First-principles data

[HSE06 hybrid DFT] W(S0.111Se0.889)2 [P6_3/mmc], substitutionally disordered alloy: calculated band gap = 1.5 eV
[HSE06 hybrid DFT] FO11V6 [C2]: calculated band gap = 0.2 eV
[HSE06 hybrid DFT] spinel CdO4Rh2: calculated band gap = 2.8 eV
[r2SCAN meta-GGA] Y2Sc3Rh2 [C2/m]: calculated band gap = 0.0 eV
[HSE03] Pd5Ti3 [P4/mmm], -1.2% uniaxial strain along [100]: calculated band gap = 0.0 eV
[HSE06 hybrid DFT] AlLuPd [Pnma], -3% uniaxial strain along [001]: calculated band gap = 0.0 eV
[HSE06 hybrid DFT] InSeSn [R-3m]: calculated band gap = 0.0 eV
[r2SCAN meta-GGA] In2Mg2Zn [Amm2]: calculated band gap = 0.0 eV
[HSE06 hybrid DFT] C5CrSi3Ti [P3m1], -0.5% biaxial strain in the (0001) plane: calculated band gap = 0.9 eV
[r2SCAN+rVV10] C16H18BrNO2 [P2_1]: calculated band gap = 4.3 eV
[HSE06 hybrid DFT] Ba2O6ReSr [R-3]: calculated band gap = 1.3 eV
[HSE06 hybrid DFT] FH3Sr2 [Pmc2_1]: calculated band gap = 5.2 eV
[r2SCAN meta-GGA] Au3CaLa2 [P4/mmm]: calculated band gap = 0.0 eV
[HSE03] Al2MoTi [Imm2]: calculated band gap = 0.0 eV
[HSE06 hybrid DFT] RhV3Te8 [C2/m]: calculated band gap = 0.0 eV
[HSE06 hybrid DFT] BaO9TeW2 [P2_1]: calculated band gap = 4.6 eV